At the LDA level, YScNi$_2$Ga$_{10}$ [Pmmm] shows a volume of the conventional unit cell (Z = 1) of 220.8 Å³.